{"compound": "CsMgFeTe₃", "space_group": "No. 63", "system": "transition: Néel", "method": "r²SCAN linear response, Monte Carlo", "Néel temperature by linear response [K]": 287}
{"compound": "NbReF₈", "space_group": "No. 65", "method": "r2SCAN", "volume [Å³ per atom]": 12.9}
{"compound": "PdAu₃(100)", "space_group": "No. 12", "system": "4.7 Å thick", "method": "PBE", "density of states within about 0.2 eV of the Fermi level [states/eV per atom]": 0.436}
{"compound": "WZ InP", "method": "PBEsol", "remark": "doubtful", "mean electronic relative permittivity": 11.39, "long-wavelength refractive index (mean over directions)": 3.375, "lab value": "InP (F-43m): electronic permittivity = 9.52 (single crystal, optical value extrapolated to zero energy), refractive index = 3.29 (at 1000 nm)"}